According to HSE06 + SOC, conduction electrons in Ag2SnGeS4 in Pmn2_1 has a highest power factor over relaxation time (300 K) of 18 ×10¹⁰ W/(m K² s), a highest power factor over relaxation time (600 K) of 48 ×10¹⁰ W/(m K² s) and a highest power factor over relaxation time (900 K) of 68 ×10¹⁰ W/(m K² s).
At the r2SCAN + SOC level, conduction electrons in Mg(IO3)2 in P2_1 shows a highest power factor over relaxation time (300 K) of 12 ×10¹⁰ W/(m K² s), a highest power factor over relaxation time (600 K) of 22 ×10¹⁰ W/(m K² s) and a highest power factor over relaxation time (900 K) of 28 ×10¹⁰ W/(m K² s).
According to r2SCAN + SOC, holes in HgBeTe2 in Cm (remark: The undoped crystal's own electrons and holes change the coefficient by 10 μV/K or more up to 10¹⁸ per cm³ at 900 K, and the second set's often at heavier doping and lower temperature too. Those values hang on the gap, and on giving electrons and holes the same relaxation time. r2SCAN usually makes a gap too narrow. HSE06 gives these bands a gap of 1.37 eV) has a highest power factor over relaxation time (300 K) of 4.8 ×10¹⁰ W/(m K² s), a highest power factor over relaxation time (600 K) of 15 ×10¹⁰ W/(m K² s) and a highest power factor over relaxation time (900 K) of 27 ×10¹⁰ W/(m K² s).
At the r2SCAN + SOC level, free holes in YCuW2O8 in P-1 (remark: The undoped crystal's own electrons and holes change the coefficient by 10 μV/K or more up to 10¹⁸ per cm³ at 900 K, and the second set's often at heavier doping and lower temperature too. Those values hang on the gap, and on giving electrons and holes the same relaxation time. r2SCAN usually makes a gap too narrow. HSE06 gives these bands a gap of 2.35 eV) shows a highest power factor over relaxation time (300 K) of 7.1 ×10¹⁰ W/(m K² s), a highest power factor over relaxation time (600 K) of 11 ×10¹⁰ W/(m K² s) and a highest power factor over relaxation time (900 K) of 10 ×10¹⁰ W/(m K² s).